We ran r²SCAN+rVV10 with HSE06 band edges on a fluorine-for-selenium substitution in ZnMgSe2 (Pmn2_1) (on the 2a site, fractional coordinates 0, 0.1, 0.62) and found that its N_unpaired (q = +1) is 0.00, its N_unpaired (q = 0) is 1 and its N_unpaired (q = -1) is 0.00.
When hydrogen in an interstitial position in CuLa3GeS7 (P6_3) (optimal growth conditions for forming the defect) is calculated with r²SCAN with HSE06 band edges, the E_f(q = +1, EF = E_VBM) is 0.34 eV and the E_f(q = -1, EF = E_VBM) is 3.34 eV.
We ran PBEsol on Bi2HfBa (R-3m) (+2% biaxial (0001) strain at constant perpendicular cell length) (remark: without LO-TO splitting) and found that its highest optical phonon frequency at Γ is 116 cm^-1.
We ran r²SCAN on Pd2SrGe2 (I4/mmm) and found that its vibrational free energy at 50 K is 22 meV per atom, its vibrational free energy at 100 K is 16 meV per atom, its vibrational free energy at 200 K is -9 meV per atom, its vibrational free energy at 298 K is -46 meV per atom, its vibrational free energy at 600 K is -202 meV per atom and its vibrational free energy at 1000 K is -470 meV per atom.
When GaNiPtPd (P4/nmm) is calculated with MACE-MPA-0 (machine-learned potential), the frequency of the lowest Γ-point optical mode (negative values denote imaginary frequencies) is 75.32 cm^-1.
When MgSr2N2 (Ibam) is calculated with r²SCAN shifted to the HSE06 gap, the calculated absorption threshold measured from the band-gap energy is 0.09 eV, the threshold energy for direct absorption of 10 per micrometer is 3.36 eV, the coefficient of direct absorption for 589 nm light is 0.89 per μm and the maximum theoretical PV efficiency for a 0.5-micrometer-thick absorber (direct absorption only) is 17.3 %.
When RuKRbO4 (P2_1/m) is calculated with r²SCAN, the energy above the ground-state hull is 40 meV per atom, the crystal binding energy relative to isolated atoms is 4.20 eV per atom and the calculated density is 3.36 g/cm^3.
We ran r²SCAN+rVV10 on C20H16Cu2N4O21V8 (P-1) and found that its elastic constant C24 is -4.4 GPa, its elastic constant C25 is 1.3 GPa, its elastic constant C26 is -12.0 GPa, its elastic constant C34 is -6.1 GPa, its elastic constant C35 is 1.8 GPa and its elastic constant C36 is 1.4 GPa.
When Ni2ThY2 (Immm) is calculated with r²SCAN, the cell volume per atom is 22.8 Å^3/atom.
When RhGa2Al6 (P-62m) is calculated with r²SCAN, the bare Drude plasma energy is 6.85 eV, the minimum principal-axis bare plasma energy ħω_p,min is 5.21 eV, the lowest-energy plasmon is 16.65 eV, the −ε1/ε2 at 633 nm is 0.04, the fraction of incident sunlight absorbed by an opaque specimen is 30 % and the visible light transmission (VLT) through a 10 nm film is 8 %.
We ran r²SCAN+U on FeZnMg30O32 (P4/mmm) and found that its Fe magnetic moment is 3.42 μB.
We ran r²SCAN+rVV10 on cubic SrF2 (110) with a fcc Ag (110) overlayer and found that its d_min (film–substrate) is 2.49 Å and its potential step due to the interface dipole is 1.58 eV.
When Au4Ba3Sb4 (C2/m) is calculated with r²SCAN+rVV10, the NN Au–Sb separation is 2.70 Å and the NN Ba–Au separation is 3.33 Å.
We ran HSE06 on SnBa3S4 (Pmm2) (pressurized to 6 GPa) and found that its unit cell dimension a is 4.632 Å, its lattice parameter b is 11.10 Å, its c-axis lattice parameter is 4.165 Å, its calculated density is 5.109 g/cm^3 and its mean nearest-neighbour distance is 2.841 Å.
We ran r²SCAN+rVV10 on amorphous Zn49Sn29Al12Ga10 oxide (remark: a learned potential made the glass; this method failed its lab check; its conductivities tend to be low) and found that its thermal conductivity at 600 K from Allen-Feldman theory is 0.881 W/mK.
When Pt8Fe2V (C2/m) is calculated with r²SCAN, the V magnetic moment is -1.61 μB and the Fe magnetic moment is 3.41 μB.
When Nb2CaS4 (Pbcm) is calculated with r²SCAN, the 4d orbital population per Nb atom (occupied states) is 4.2, the 3p orbital population per S atom (occupied states) is 4.7 and the sulfur 3p band centre (filled states only, valence band top at zero) is -4.47 eV.
We ran r²SCAN+rVV10 shifted to the HSE06 gap on InKRb2Sb2 (Ibam) and found that its refractive index extrapolated to infinite wavelength is 2.74, its high-frequency dielectric constant ε∞ is 7.51, its n(589 nm) is 3.20, its birefringence in the long-wavelength limit is 0.162, its birefringence Δn at 589 nm is 0.463 and its threshold energy for direct absorption of 1 per micrometer is 1.52 eV.
We ran r²SCAN on SnGeSi4 (P3m1) (uniaxial strain ∥ [0001]: -1.6%) and found that its ⟨ε⊥⟩ is 0.295 %.
When Au2Tl2P2Se6 (C2/m) is calculated with r²SCAN+rVV10, the elastic constant C46 is 3.2 GPa.
We ran r²SCAN+rVV10 on NiCa (P6_3/mmc) and found that its elastic constant C11 is 86.8 GPa, its elastic constant C12 is 28.6 GPa, its elastic constant C13 is 13.6 GPa, its elastic constant C33 is 48.7 GPa and its elastic constant C44 is 7.1 GPa.
When the (001) surface plane of double perovskite IrZnLa2O6 (top layer La2O2, then 2 O, from the bulk band edges) is calculated with r²SCAN, the surface electron affinity is 2.51 eV.
When orthorhombic W2C (101)/cubic Cs2SnCl6 (111) is calculated with r²SCAN+rVV10 with HSE06 band edges (remark: this method failed a lab check: a barrier's change between two metals on one substrate), the φBn is 0.04 eV and the φBp is 3.88 eV.
We ran r²SCAN on EuK2F5 (Pnma) and found that its 2p orbital population per F atom (occupied states) is 5.6 and its fluorine 2p band centre (filled states only, valence band top at zero) is -2.38 eV.